Simulation summary

Crystal	Space group	System	Method	Remark	Result
Sr3AlHO4	I4/mcm	holes	HSE06 with spin–orbit coupling	-	highest power factor normalised by the relaxation time at room temperature 14 ×10¹⁰ W/(m K² s); highest power factor normalised by the relaxation time at 600 K 30 ×10¹⁰ W/(m K² s); highest power factor normalised by the relaxation time at 900 K 39 ×10¹⁰ W/(m K² s)
tetragonal MgMnZn	P4/nmm	-	r2SCAN	-	volume 15 Å³/atom
C12H26Br2CaN6O8	P-1	-	r2SCAN+rVV10	-	energy above the hull (EAH) 115 meV per atom; E_coh per atom 4.44 eV/atom; ρ_calc 1.81 g/cc
monoclinic Be2Si2As3P	C2	-	r2SCAN	-	electric field gradient Vzz at Be -0.078 ×10²¹ V/m²; asymmetry parameter of the electric field gradient at Be 0.26; abs(CQ) for Be 0.100 MHz; highest nuclear quadrupole resonance frequency of beryllium 0.051 MHz; electric field gradient Vzz at Si 0.22 ×10²¹ V/m²; asymmetry parameter of the electric field gradient at Si 0.41
In0.77Si0.17Ge0.06O1.615 glass	-	-	r2SCAN+rVV10	a learned potential made the glass	density d 6.01 g/cc
BaSnGeO5	C2/c	holes	HSE06 with spin–orbit coupling	-	Seebeck coefficient S at T = 900 K and doping concentration 1e+18 cm⁻³ 790 uV/K; Seebeck coefficient S at T = 900 K and doping concentration 1e+19 cm⁻³ 591 uV/K; Seebeck coefficient S at T = 900 K and doping concentration 1e+20 cm⁻³ 393 uV/K; Seebeck coefficient S at T = 900 K and doping concentration 1e+21 cm⁻³ 194 uV/K
tetragonal PtPdGe	P4/nmm	-	PBEsol	-	electronic DOS in a window of about ±0.4 eV centered on the Fermi energy 0.183 states/eV per atom
V5Ru6Zn	Cmmm	(010) surface, 6.3 Å film	r2SCAN+SOC	-	surface energy γ 2.9 J m-2